1. NiInSb [F$\bar{4}$3m]: LDA unit cell volume 229.6 Å³, number of atoms in the cell 12, volume per atom 19.13 Å³
2. In$_2$B$_4$As$_3$N$_3$ [P3m1]: PBEsol cell volume V (12 atoms) 144.8 Å³, volume per atom 12.07 Å³
3. ordered LiTlS$_{0.5}$Se$_{1.5}$ [C2]: PBEsol unit cell volume (16 atoms) 413.1 Å³
4. ZnMgSi$_2$O$_6$ [R3]: r²SCAN unit cell volume (hexagonal axes) 251.4 Å³, number of formula units Z 3
5. Hf$_2$GeO$_3$ [P$\bar{6}$m2]: PBEsol unit cell volume (6 atoms) 78.49 Å³, volume per atom 13.08 Å³
6. PuNaSeS [R3m]: r²SCAN unit cell volume (hexagonal axes, Z = 3) 304.8 Å³, volume per atom 25.40 Å³
7. Ag$_2$SrP$_4$O$_{12}$ [P4/nbm]: r²SCAN unit cell volume 503.9 Å³, number of atoms in the cell 38
8. ordered Cd$_{0.5}$Zn$_{0.5}$SiAs$_2$ [I$\bar{4}$]: r²SCAN volume of the conventional unit cell (16 atoms) 363.0 Å³
9. W$_3$Ti [Fm$\bar{3}$m]: EAM (force field) volume of the conventional unit cell (16 atoms) 261.3 Å³, volume per atom 16.33 Å³
10. Sr$_4$PBiO [I4mm]: r²SCAN+D3(BJ)-ATM cell volume 406.1 Å³, number of atoms in the cell 14
11. Cd$_4$Se$_3$Te [Cmmm]: PBEsol unit-cell volume 376.0 Å³, number of formula units Z 2, volume per atom 23.50 Å³
12. ordered GaP$_{0.5}$As$_{0.25}$Sb$_{0.25}$ [Pmm2]: SevenNet-l3i5 (machine-learned potential) unit cell volume (8 atoms) 188.2 Å³
13. Y2ZrN2S2 [C2/m]: r²SCAN+rVV10 unit cell volume 515.8 Å³, number of formula units Z 4, volume per atom 18.42 Å³
14. Ga4NbO8 [C2/m]: PBEsol unit cell volume 300.2 Å³, number of atoms in the cell 26
15. LaKSi [P4/nmm]: r²SCAN unit-cell volume (Z = 2) 234.6 Å³, volume per atom 39.10 Å³
16. Na2SO3 [P-3]: HSE06+D3 unit cell volume (Z = 2) 149.9 Å³
17. AlCaBr$_6$ [Fm$\bar{3}$m]: r²SCAN-L conventional cell volume (32 atoms) 1200 Å³
18. Zr$_2$CN [P3m1]: PBE volume of the unit cell 151.5 Å³, number of atoms in the cell 12
19. dreyerite (VBiO$_4$): PBEsol unit cell volume 341.7 Å³, number of formula units Z 4
20. Ta$_4$ScC$_5$ [I4/m]: r²SCAN conventional cell volume (Z = 2) 224.8 Å³, volume per atom 11.24 Å³
21. 8H-ZnS [P63mc]: PET-OMAD-S (machine-learned potential) volume of the unit cell (Z = 8) 307.6 Å³
22. Sn$_2$Ga$_2$Ca$_3$SiO$_{12}$ [I4$_1$/acd]: HSE06 conventional cell volume 1946 Å³, number of atoms in the cell 160
23. B2 LiMg: CHGNet 0.3.0 (machine-learned potential) unit cell volume (2 atoms) 40.79 Å³
24. Ac$_2$NTeI [C2/m]: PBEsol volume of the unit cell (Z = 4) 663.2 Å³, volume per atom 33.16 Å³
25. MoW$_2$S$_5$Te [Cm]: PBE+D3(BJ) unit cell volume (18 atoms) 335.5 Å³, volume per atom 18.64 Å³
26. In$_2$SeS [P3m1]: PET-OMat-S+D3(BJ) (machine-learned potential) unit cell volume 221.5 Å³, number of formula units Z 2
27. SnSe$_3$ [P2$_1$/m]: PET-MAD-S 1.6 (machine-learned potential) cell volume V 225.7 Å³, number of atoms in the cell 8
28. TaTiNbMo3 [Cm]: PBEsol volume of the unit cell (12 atoms) 192.7 Å³
29. V$_2$NbGe [Ama2]: PBEsol unit cell volume (Z = 4) 228.6 Å³
30. BeCd$_3$S$_2$Te$_2$ [Pm]: HSE06 volume of the conventional unit cell (Z = 1) 215.2 Å³
31. SrLa2NiTe5 [P21/m]: r²SCAN conventional cell volume (72 atoms) 2231 Å³, volume per atom 30.98 Å³
32. Tl4Nb2S11 [P-1]: r²SCAN0 volume of the unit cell (34 atoms) 916.0 Å³